Simulation summary

* SrSn3 (space group R-3m): r²SCAN minimum plasma frequency over all directions 3.26 eV, maximum plasma frequency over all directions 3.51 eV, ωp (E ∥ a) 3.26 eV, unscreened plasma frequency along b 3.26 eV, c-axis plasma energy ħω_p 3.51 eV, root mean square Fermi velocity 5.69 10⁵ m/s
* tetragonal iron hemiboride: r²SCAN minimum plasma frequency over all directions 4.34 eV, maximum plasma frequency over all directions 4.46 eV, ωp (E ∥ a) 4.34 eV, unscreened plasma frequency along b 4.34 eV, c-axis plasma energy ħω_p 4.46 eV, root mean square Fermi velocity 3.57 10⁵ m/s